Simulation summary

When the (001) face of V6ZnAl5 (space group Immm) (terminated by V2Al over Al) is calculated with r2SCAN, the tensile surface stress averaged over directions is 2.4 N/m.
When the (103) face of BaMn2P2 (space group I4/mmm) (terminated by Mn over P) is calculated with r2SCAN, the tensile surface stress averaged over directions is 0.6 N/m.
When the (0001) face of Y9In3N2 (space group P-3m1) (terminated by Y3In over N, Y3In and N) is calculated with r2SCAN, the tensile surface stress averaged over directions is 1.2 N/m.
We ran r2SCAN on the (010) face of Ca2RuO4 (space group P21/c) (terminated by O over O and Ca2Ru) and found that its tensile surface stress averaged over directions is -0.7 N/m.